With DFT-r2SCAN, we obtain for AuCuAl (space group F4̄3m, no. 216) a unit-cell volume (Z = 4) of 198.5 Å³.
With DFT (LDA), we obtain for Mg₂Sc₂Ag₃Zn (space group P4̄m2, no. 115) a unit-cell volume (Z = 1) of 137.7 Å³ and a volume per atom of 17.21 Å³.
Calculations on α-lithium oxide with r2SCAN+D4 yield a unit-cell volume (12 atoms) of 94.85 Å³ and a volume per atom of 7.904 Å³.
Calculations on TaWPt₂Te₈ (space group P2/m, no. 10) with DFT-r2SCAN (remark: doubtful: it relaxed to a cell whose proportions differ from the given one's by over 8%) yield a unit-cell volume (12 atoms) of 337.9 Å³ and a volume per atom of 28.16 Å³.